Computed values

According to r2SCAN meta-GGA, PdRhO4 (Fdd2) has a computed energy gap Eg in the insulating spin channel of 0.53 eV.